DFT-HSE06 predicts that a substitutional Os impurity at the Al site in AlO glass (atomic ratio Al:O = 40:60) (site average) (remark: this method missed its lab check; a learned potential made the glass) has a vertical charge transition level above the VBM, charge +3 to +2 of 1.63 eV, an EC − Et, vertical transition +3 → +2 of 3.83 eV, a vertical charge transition level above the VBM, charge +2 to +1 of 2.96 eV, an EC − Et, vertical transition +2 → +1 of 2.50 eV, a vertical charge transition level above the VBM, charge +1 to +2 of 0.43 eV and an EC − Et, vertical transition +1 → +2 of 5.03 eV.
r2SCAN + SOC gives holes in SrGaF5 (C2/c) (remark: The holes are so heavy that they may hop rather than move in bands, which the calculation assumes) a thermoelectric power at 300 K and a carrier density of 1e+18 cm⁻³ of 819 μV/K, a thermoelectric power at 300 K and a carrier density of 1e+19 cm⁻³ of 621 μV/K, a thermoelectric power at 300 K and a carrier density of 1e+20 cm⁻³ of 423 μV/K and a thermoelectric power at 300 K and a carrier density of 1e+21 cm⁻³ of 228 μV/K.
DFT-r2SCAN predicts that Sc4RhZn2Ga (R-3m) has a closest Sc–Rh contact distance of 2.79 angstrom, a closest Sc–Zn contact distance of 2.81 angstrom and a closest Sc–Ga contact distance of 2.88 angstrom.
r2SCAN+U predicts that Na4NiF6 (R-3c) has a Curie–Weiss temperature of -0.77 K.
DFT-r2SCAN predicts that CsCl-type GdAu has a wavelength of the reflectance dip of 410 nm and a reflectance at the dip of 25 %.
DFT-r2SCAN predicts that a substitutional Pt impurity at the Pd site (4-fold site) in Pd2Si (P31m) (1-in-18 replacement) has an electronic DOS in a window of about ±0.4 eV centered on the Fermi energy of 0.214 states/eV per atom.
DFT-r2SCAN predicts that Mg3H5F (P2/m) has a V/N of 10 A^3/atom.
r2SCAN+rVV10 gives Ca3SbAs (Pmmn) (remark: has imaginary modes) a most negative vibrational frequency of the lattice of -16 1/cm, a frequency of the highest phonon mode of 262 1/cm and an ωLO,max at Γ of 262 1/cm.
DFT-HSE06 predicts that chalcopyrite BeCN2 has a computed E_gap of 5.2 eV.
DFT-r2SCAN gives Tb3NiSi2 (Pnma) a net magnetic moment excluding 4f moments of 0.90 μB per formula unit, a magnetisation excluding the 4f contribution of 0.080 T and a P(EF) in % without 4f magnetic moments of 22.
DFT-r2SCAN gives Ga4Te3Se3 (P1) (at 2 GPa) a V/N of 27 A^3/atom.
DFT-r2SCAN predicts that Y2Zn5Si (Cmcm) has a single-crystal elastic constant C44 of 40.4 GPa, a single-crystal elastic constant C55 of 66.2 GPa and a single-crystal elastic constant C66 of 59.0 GPa.
r2SCAN+DMFT at 600 K, paramagnetic gives NaSrNbVO6 (I4_122) (double counting: following, bands: r2scan, kelvin: 600) a DMFT bandgap Eg in the PM phase of 0.0 eV, a largest persistent on-site moment along one axis in the paramagnetic DMFT solution of 0.58 μ_B and a largest single-axis instantaneous local moment from dynamical mean-field theory of 1.55 μ_B.
HSE06 + SOC gives free holes in Ba4Zn3F14 (P-62m) (remark: The holes are so heavy that they may hop rather than move in bands, which the calculation assumes) a maximum PF/τ at 300 K of 3.1 ×10¹⁰ W/(m K² s), a maximum PF/τ at 600 K of 6.7 ×10¹⁰ W/(m K² s) and a maximum PF/τ at 900 K of 7.9 ×10¹⁰ W/(m K² s).
DFT-r2SCAN gives HfPd6Sn (P4/mmm) a theoretical density of 12.21 g/cc, a formation energy with respect to competing phases of -1 meV/atom, a cohesive energy (E_coh) of 4.98 eV per atom and a DOS at the Fermi level of 0.19 per eV per atom.
DFT-r2SCAN predicts that LuAgOTe (P4/nmm) has a main component Vzz of the EFG tensor at O of -0.24 ×10²¹ V/m², an O-site field-gradient asymmetry parameter of 0.00, a magnitude of CQ(O) of 0.150 MHz, a max. NQR freq. (O) of 0.045 MHz, a main component Vzz of the EFG tensor at Te of 28.8 ×10²¹ V/m² and a Te-site field-gradient asymmetry parameter of 0.00.
DFT-r2SCAN predicts that Hf3Zr2Rh3 (Immm) has a bare Drude plasma energy of 4.17 eV, a minimum unscreened plasma energy over polarizations of 2.67 eV, a lowest plasmon frequency of 12.25 eV, a plasmonic quality factor −ε1/ε2 at 633 nm of 0.30, a percentage of solar radiation absorbed by an opaque slab of 39 % and a light transmittance τv of a 10 nm layer of 24 %.
DFT-r2SCAN predicts that CrCo2GaC (P4/mmm) has a bare Drude plasma energy of 3.53 eV, a minimum unscreened plasma energy over polarizations of 3.09 eV, a lowest plasmon frequency of 17.37 eV, a percentage of solar radiation absorbed by an opaque slab of 51 %, a light transmittance τv of a 10 nm layer of 28 % and a hyperbolic spectral bandwidth Δ(ħω) of 0.00 eV.
DFT-r2SCAN gives TlAu(IO3)4 (C2) a me* at 4° from a of 2.5 m_0, a me* at 4° from the ab-plane normal of 16 m_0 and a conduction-band effective mass along b of 17 m_0.
DFT-HSE06 predicts that a randomly mixed alloy of (Ga0.625Al0.375)2O3 (C2/m) has a computed SOC-corrected band gap of 4.89 eV, a computed minimum vertical gap between the valence and conduction bands of 5.01 eV and a computed band-gap bowing of 0.84 eV.
r2SCAN+rVV10 gives AgSn2TeS3 (R-3m) a magnitude of CQ(S) of 10.4 MHz and a max. NQR freq. (S) of 5.69 MHz.
r2SCAN + SOC predicts that La21Mn8C12Bi7 (Fm-3m) has an orbital magnetic moment of carbon with spins along [1 −1 −1] of -0.003 μ_B and an orbital magnetic moment of carbon with spins along [110] of -0.002 μ_B.
DD-RSH-CAM gives a substitutional N impurity at the S site in stannite-type Ag2ZnSnS4 a trap level Et − Ev (1−/0) of 1.01 eV and a trap depth Ec − Et (1−/0) of 0.76 eV.
r2SCAN+rVV10 gives C2H12F6N2Si (Pnnm) a formation energy relative to the convex hull of 49 meV/atom, a cohesive energy (E_coh) of 4.06 eV per atom and a theoretical density of 1.73 g/cc.
DFT-r2SCAN predicts that NaAlSnTeSe3 (P1) (at 2 GPa) has a static dielectric constant ε0 of 9.
DFT-r2SCAN predicts that CuZr2O5 (C2) has a net magnetic moment μ of 0.0 μ_B/atom.
DFT-r2SCAN gives M-type GdTaO4 (110) (C2/c) (9.6 Å thin film) a surface electron affinity of 1.3 eV.
DFT-r2SCAN gives Ag3In2(PO4)3 (C2/c) an rms displacement of P along the a axis at 298 K of 0.083 angstrom, a root-mean-square displacement of phosphorus atoms along b at 298 K of 0.075 angstrom, an rms displacement of P along c at 298 K of 0.073 angstrom, an rms displacement of O along the a axis at 298 K of 0.105 angstrom, a root-mean-square displacement of oxygen atoms along b at 298 K of 0.106 angstrom and an rms displacement of O along c at 298 K of 0.104 angstrom.
HSE06 + SOC predicts that free holes in SrNb6O16 (Amm2) has a thermoelectric power at 900 K and a carrier density of 1e+18 cm⁻³ of 766 μV/K, a thermoelectric power at 900 K and a carrier density of 1e+19 cm⁻³ of 567 μV/K, a thermoelectric power at 900 K and a carrier density of 1e+20 cm⁻³ of 370 μV/K and a thermoelectric power at 900 K and a carrier density of 1e+21 cm⁻³ of 181 μV/K.
DFT-r2SCAN predicts that Ca2MgCu3Sn4 (P-4m2) has a bare Drude plasma energy of 4.60 eV, a minimum unscreened plasma energy over polarizations of 3.26 eV, a lowest plasmon frequency of 12.90 eV, a percentage of solar radiation absorbed by an opaque slab of 43 %, a light transmittance τv of a 10 nm layer of 29 % and a hyperbolic spectral bandwidth Δ(ħω) of 0.00 eV.
mBEEF predicts that the (100) surface of SrPd4In6 (I-42m) (10.5 Å film) (remark: doubtful: it includes the strain energy of another functional's geometry) has a surface energy γ of 1.1 J/m².
HSEsol predicts that BaCd17Zn18Se36 (I-42m) has a net magnetic moment μ of 0.0 μ_B/atom.